With r2SCAN, we obtain for the compound Ni3Al a relative volume of formation of -7.63 %, a formation enthalpy ΔHf of -163.80 kJ/mol, an energy relative to competing phases of -19.92 kJ/mol, a Young's modulus (Y) of 261.300 GPa, a bulk modulus B of 202.4 GPa and a modulus of elasticity in shear of 101.700 GPa.
When unstrained FeB (Pnma) is measured, the Sommerfeld coefficient is 10.33 mJ/(mol K²). Calculations on the iron boride FeB (space group Cmcm, No. 63) (+0.5% uniaxial strain along [010]) with PBEsol+DMFT yield a linear specific heat coefficient γ of 23.22 mJ/(mol K²).
With PBEsol+DMFT, we obtain for the Ta-Ti-Mn-In compound Ta3TiMn8In4 (space group Pm-3m, No. 221) a linear specific heat coefficient γ of 184.3 mJ/(mol K²).
With PBEsol+DMFT, we obtain for the copper hafnium zirconium sulfide Cu2HfZr2S8 (space group C2/m, No. 12) a linear specific heat coefficient γ of 16.11 mJ/(mol K²).
Experimentally, NiAl (Pm-3m) has a standard entropy of 54.1 J/(mol K) (cubic, 298 K). Calculations on CsCl-type NiAl with PBEsol (remark: doubtful) yield a third-law entropy at 298.15 K of 51.02 J/(mol K).
With r2SCAN, we obtain for the Ti-Ir-Pt-Al compound TiIrPtAl (space group I-4m2, No. 119) an E_hull of 8 meV atom⁻¹, an atomization energy per atom of 6.33 eV atom⁻¹, a N(EF) of 0.13 per eV per atom, a bare electronic specific heat coefficient γ of 1.24 mJ/(mol K²), a density ρ of 13.19 g/cm³ and a formation enthalpy with spin-orbit coupling of -1.043 eV atom⁻¹.
Calculations on Gd2PdPt3Sn2 (space group P3m1) with r2SCAN yield an E_hull of 0.0 meV atom⁻¹, an atomization energy per atom of 5.46 eV atom⁻¹, a N(EF) of 0.46 per eV per atom, a bare electronic specific heat coefficient γ of 8.56 mJ/(mol K²), a density ρ of 12.6 g/cm³ and a formation enthalpy with spin-orbit coupling of -0.978 eV atom⁻¹.
Calculations on V5Ge (space group P-62m) with PBEsol+DMFT yield a linear specific heat coefficient γ of 19.374 mJ/(mol K²).
With r²SCAN+rVV10, we obtain for amorphous Ge47As16Se37 (remark: a learned potential made the glass) a lattice vibrational entropy at room temperature of 4.59 k_B per atom and a zero-point energy (ZPE) of 28.3 meV atom⁻¹.
Calculations on amorphous W75Hf11Ni8Si6 with r2SCAN (remark: a learned potential made the glass; some cells are partly ordered) yield a lattice vibrational entropy at room temperature of 4.43 k_B per atom and a zero-point energy (ZPE) of 27.8 meV atom⁻¹.
With r2SCAN, we obtain for VW2Mn5B2 (space group P4/mbm) an E_hull of 133 meV atom⁻¹, an atomization energy per atom of 5.07 eV atom⁻¹, a N(EF) of 0.48 per eV per atom, a bare electronic specific heat coefficient γ of 11.2 mJ/(mol K²), a density ρ of 11.05 g/cm³ and a formation enthalpy with spin-orbit coupling of -0.153 eV atom⁻¹.
Calculations on the Sr-Pd-Sn compound Sr2Pd2Sn3 (space group C2/m, No. 12) with r2SCAN yield an E_hull of 90 meV atom⁻¹, an atomization energy per atom of 3.75 eV atom⁻¹, a N(EF) of 0.48 per eV per atom, a bare electronic specific heat coefficient γ of 7.98 mJ/(mol K²), a density ρ of 6.97 g/cm³ and a formation enthalpy with spin-orbit coupling of -0.667 eV atom⁻¹.
Calculations on SnSbSe3 (space group R3m, No. 160) with r²SCAN+rVV10, harmonic yield a zero-point energy (r2SCAN) of 19.8 meV atom⁻¹ and a harmonic vibrational entropy at 298 K from r2SCAN of 222.5 J/(mol K).
With r2SCAN, we obtain for the Ca-Y-Pt compound Ca2YPt (space group P4mm, No. 99) an E_hull of 97 meV atom⁻¹, an atomization energy per atom of 4.09 eV atom⁻¹, a N(EF) of 0.62 per eV per atom, a bare electronic specific heat coefficient γ of 5.80 mJ/(mol K²), a density ρ of 4.96 g/cm³ and a formation enthalpy with spin-orbit coupling of -0.581 eV atom⁻¹.
Calculations on YbRh6As4 (space group P-6m2) with r2SCAN yield an E_hull of 0.0 meV atom⁻¹, an atomization energy per atom of 4.93 eV atom⁻¹, a N(EF) of 0.74 per eV per atom, a bare electronic specific heat coefficient γ of 19.2 mJ/(mol K²), a density ρ of 10.63 g/cm³ and a formation enthalpy with spin-orbit coupling of -0.730 eV atom⁻¹.
Calculations on HfMnSb2 (space group P-3m1) with r2SCAN yield an E_hull of 0.0 meV atom⁻¹, an atomization energy per atom of 4.11 eV atom⁻¹, a N(EF) of 0.38 per eV per atom, a bare electronic specific heat coefficient γ of 3.56 mJ/(mol K²), a density ρ of 8.45 g/cm³ and a formation enthalpy with spin-orbit coupling of -0.444 eV atom⁻¹.
With r2SCAN, we obtain for the strontium copper tin germanide Sr2Cu3SnGe4 (space group P-4m2, No. 115) an E_hull of 67 meV atom⁻¹, an atomization energy per atom of 3.73 eV atom⁻¹, a N(EF) of 0.35 per eV per atom, a bare electronic specific heat coefficient γ of 8.3 mJ/(mol K²), a density ρ of 6.46 g/cm³ and a formation enthalpy with spin-orbit coupling of -0.325 eV atom⁻¹.
Calculations on the strontium palladium phosphide SrPdP (space group I41md, No. 109) (-0.5% uniaxial strain along [100]) with PBEsol+DMFT yield a linear specific heat coefficient γ of 2.910 mJ/(mol K²).
Calculations on the scandium titanium gallium nitride Sc4Ti2Ga3N3 (space group C2/c, No. 15) with r2SCAN yield an E_hull of 46 meV atom⁻¹, an atomization energy per atom of 5.38 eV atom⁻¹, a N(EF) of 0.47 per eV per atom, a bare electronic specific heat coefficient γ of 13.3 mJ/(mol K²) and a density ρ of 4.97 g/cm³.
With r2SCAN, we obtain for the titanium cobalt germanide Ti4Co7Ge6 (space group Im-3m, No. 229) a heat capacity at 50 K and constant volume of 70 J/(mol K), a heat capacity at 100 K and constant volume of 218 J/(mol K), a heat capacity at 200 K and constant volume of 348 J/(mol K), a heat capacity at 298 K and constant volume of 388 J/(mol K), a heat capacity at 600 K and constant volume of 415 J/(mol K) and a heat capacity at 1000 K and constant volume of 420 J/(mol K).
Calculations on Cr3GeN (space group Cmcm) with r2SCAN yield an E_hull of 17 meV atom⁻¹, an atomization energy per atom of 4.16 eV atom⁻¹, a N(EF) of 0.61 per eV per atom, a bare electronic specific heat coefficient γ of 7.15 mJ/(mol K²) and a density ρ of 6.55 g/cm³.
With r²SCAN+rVV10, we obtain for amorphous Si95H5 at 2.381 g/cm³ (remark: a learned potential made the glass) a lattice vibrational entropy at room temperature of 2.39 k_B per atom and a zero-point energy (ZPE) of 66.6 meV atom⁻¹.
With r²SCAN+rVV10, we obtain for Si-Y-Al-O-N glass (cation ratio Si:Y:Al = 58:37:5, N/(N+O) = 0.15) (remark: a learned potential made the glass) a lattice vibrational entropy at room temperature of 1.92 k_B per atom and a zero-point energy (ZPE) of 89.7 meV atom⁻¹.
Calculations on the La-Rh-Al compound LaRhAl4 (space group Cmcm, No. 63) with r2SCAN yield an E_hull of 52 meV atom⁻¹, an atomization energy per atom of 4.66 eV atom⁻¹, a N(EF) of 0.33 per eV per atom, a bare electronic specific heat coefficient γ of 4.62 mJ/(mol K²) and a density ρ of 5.01 g/cm³.
With r2SCAN, we obtain for the calcium rhodium tin antimonide Ca2Rh4SnSb3 (space group P-4m2, No. 115) an E_hull of 40 meV atom⁻¹, an atomization energy per atom of 4.42 eV atom⁻¹, a N(EF) of 0.49 per eV per atom, a bare electronic specific heat coefficient γ of 11.5 mJ/(mol K²), a density ρ of 7.69 g/cm³ and a formation enthalpy with spin-orbit coupling of -0.735 eV atom⁻¹.
Calculations on Ti2GeSi3 (space group C2221, No. 20) with r2SCAN yield an E_hull of 65 meV atom⁻¹, an atomization energy per atom of 5.02 eV atom⁻¹, a N(EF) of 0.36 per eV per atom, a bare electronic specific heat coefficient γ of 5.04 mJ/(mol K²) and a density ρ of 4.84 g/cm³.
Measurements on TiRh3 (Pm-3m) find a Sommerfeld coefficient of 11.4 mJ/(mol K²) (low-temperature specific heat). Calculations on the Ti-Rh compound TiRh3 (space group P63/mmc, No. 194) with PBEsol+DMFT yield a linear specific heat coefficient γ of 8.696 mJ/(mol K²).
Calculations on Ni(BF4)2 (space group C2/c, No. 15) with r²SCAN+U+rVV10 yield a heat capacity at 50 K and constant volume of 43 J/(mol K), a heat capacity at 100 K and constant volume of 87 J/(mol K), a heat capacity at 200 K and constant volume of 148 J/(mol K), a heat capacity at 298 K and constant volume of 187 J/(mol K), a heat capacity at 600 K and constant volume of 240 J/(mol K) and a heat capacity at 1000 K and constant volume of 260 J/(mol K).
Calculations on Co2Ni5Pd2 (space group C2/m) with r2SCAN yield an E_hull of 51 meV atom⁻¹, an atomization energy per atom of 4.51 eV atom⁻¹, a N(EF) of 0.84 per eV per atom, a bare electronic specific heat coefficient γ of 17.82 mJ/(mol K²) and a density ρ of 9.89 g/cm³.
As measured, ZnO (zincite, P63mc) has a standard entropy of 43.9 J/(mol K) (298 K). Calculations on ZnO (space group P63mc) with r2SCAN yield a vibrational entropy at 50 K of 3.6 J/(mol K), a vibrational entropy at 100 K of 12.4 J/(mol K), a vibrational entropy at 200 K of 29.6 J/(mol K), a vibrational entropy at 298 K of 44.2 J/(mol K), a vibrational entropy at 600 K of 74.8 J/(mol K) and a vibrational entropy at 1000 K of 99.4 J/(mol K).
Calculations on the copper indium gallium telluride Cu2InGaTe4 (space group I-42m, No. 121) with r²SCAN+rVV10 yield a heat capacity at 50 K and constant volume of 85.6 J/(mol K), a heat capacity at 100 K and constant volume of 149.6 J/(mol K), a heat capacity at 200 K and constant volume of 184.0 J/(mol K), a heat capacity at 298 K and constant volume of 192.8 J/(mol K), a heat capacity at 600 K and constant volume of 197.6 J/(mol K) and a heat capacity at 1000 K and constant volume of 199.2 J/(mol K).
Calculations on the Ti-Ni-In compound Ti3Ni2In3 (space group P-62m, No. 189) with r2SCAN yield an E_hull of 47 meV atom⁻¹, an atomization energy per atom of 4.14 eV atom⁻¹, a N(EF) of 0.65 per eV per atom, a bare electronic specific heat coefficient γ of 12.24 mJ/(mol K²) and a density ρ of 7.52 g/cm³.